Calculated properties

| Compound | Space group | System | Functional | Remark | Result |
|---|---|---|---|---|---|
| Zn6SeSTe4 | I222 | -0.8% biaxial strain in the (010) plane | PET-OMat-S+D3(BJ) (machine-learned potential) | - | average volume per atom 22.9 Å^3/atom |
| Ga5Ba6O | No. 167 | - | r2SCAN | - | shear modulus μ 18.5 GPa; tensile modulus 46.5 GPa; ν 0.26; density 5.29 g/cm³; bulk modulus under hydrostatic loading 32.4 GPa; A^U 0.12 |
| Ag3Te2Cl2 | No. 12 | - | r2SCAN+rVV10 | - | average Bader volume per Ag atom 20.0 Å^3; average Bader volume per Te atom 32.3 Å^3; average Bader volume per Cl atom 24.2 Å^3 |
| BeCd5S3Te3 | No. 8 | (001) plane strained biaxially by -3.6%, remaining dimensions unchanged | PBEsol | - | direction-averaged hole mass m_h (harmonic mean) 0.286 m₀; energy difference ΔE with respect to the unstrained lattice 28.83 meV per atom; average of the two in-plane principal stresses (tension taken as positive) -4.987 GPa |
| IrSe2F | No. 12 | 193Ir Mössbauer resonance | r2SCAN | - | isomer shift (IS) at the Ir site relative to Ir metal -0.94 mm/s |
| Zn2Si5P4H4 | No. 122 | - | r2SCANh | - | calculated band gap 0.84 eV |
| SnS2O6 | No. 14 | Ga substitutional on Sn | HSE06 | further charges may be stable | acceptor level (0/−) above E_v 1.11 eV; acceptor level (0/−) below E_c 3.27 eV |
| GaMn6CrN2 | No. 123 | - | r2SCAN | - | magnetization 0.95 T; electron spin polarisation at ε_F -1 % |